Ga2TaAsO8 in Cmmm by SevenNet-l3i5 (machine-learned potential) → mean atomic volume 10.7 Å³ per atom
Sr4TiTa3O12 in P4/mcc by DFT (r2SCAN) → mean atomic volume 12.9 Å³ per atom